Simulation summary

Ge24Ta11Tc (space group C222, #21) by r2SCAN → net moment per formula unit 0.00 μB
MnPd2O6 (space group P-31m) by r2SCAN+rVV10 → net moment per formula unit 3.00 μB
NaYF4 (sodium yttrium fluoride) (space group P1, #1) by PBE → net moment per formula unit 0.00 μB
Cr2PtSe6 (space group P-31m, #162) by r2SCAN+rVV10 → net moment per formula unit 4.90 μB
Co2Ni2Pt3 (space group I4mm, #107) by BLYP (remark: another spin order may be lower) → net moment per formula unit 5.68 μB
Heusler GaHfPd2 by PBE+D3 → net moment per formula unit 0.00 μB
AuGdO6Ti2 (space group Pmc21, #26) by r2SCAN → net moment per formula unit 0.00 μB
AuAlS2 (space group Ibam) by r2SCAN+D4 → net moment per formula unit 0.00 μB